Calculated properties

EuTcP2O8 [C2/m, #12] by r²SCAN -> conventional cell volume 305.8 Å³, number of formula units Z 2